Zr$_{2}$PdSb$_{3}$ (No. 115) by r2SCAN => volume of the conventional unit cell (6 atoms) 135.1 Å³, volume per atom 22.52 Å³
Hf3Os2Ag2 (I4/mmm) by PBEsol => volume of the conventional unit cell (Z = 2) 240.5 Å³
chalcopyrite magnesium germanium diphosphide by HSE06 => volume of the conventional unit cell (16 atoms) 352.5 Å³
Ag$_{2}$ClBr (No. 227) by GFN1-xTB (tight binding) => volume of the conventional unit cell (64 atoms) 1497 Å³, volume per atom 23.39 Å³
NaLaCr$_{2}$O$_{8}$ (No. 82) by r2SCAN => volume of the conventional unit cell (24 atoms) 313.0 Å³, volume per atom 13.04 Å³
PtIn$_{3}$ (No. 139) by vdW-DF-cx => volume of the conventional unit cell (8 atoms) 169.3 Å³
Ge$_{3}$N$_{4}$ (trigermanium tetranitride) (No. 220) by PET-MAD-S 1.6 (machine-learned potential) => volume of the conventional unit cell (28 atoms) 314.6 Å³, volume per atom 11.24 Å³
LiAuI$_{3}$ (No. 2) by r2SCAN+rVV10 => volume of the conventional unit cell (Z = 2) 333.9 Å³
LiSbTe$_{2}$ (No. 166) by PBEsol => volume of the conventional unit cell (hexagonal axes, Z = 3) 328.2 Å³
Ti$_{2}$NiSn (No. 40) by MACE-MPA-0 (machine-learned potential) => volume of the conventional unit cell 262.2 Å³, number of formula units Z 4
Ta$_{2}$GeC (No. 156) by LDA => volume of the conventional unit cell 64.97 Å³, number of atoms in the cell 4, volume per atom 16.24 Å³
Mn$_{5}$Ni (No. 123) by PBEsol (remark: doubtful) => volume of the conventional unit cell 62.67 Å³, number of formula units Z 1
BaAg5 (P6/mmm) by CHGNet 0.3.0 (machine-learned potential) => volume of the conventional unit cell (6 atoms) 141.9 Å³
CuIn$_{2}$ (No. 71) by PBEsol => volume of the conventional unit cell 119.5 Å³, number of formula units Z 2
FeIn (P6/mmm) by SCAN+rVV10 => volume of the conventional unit cell 108.2 Å³, number of atoms in the cell 6
Sn$_{2}$GeSiO$_{8}$ (No. 35) by PBE+D3(BJ) => volume of the conventional unit cell (24 atoms) 254.0 Å³, volume per atom 10.58 Å³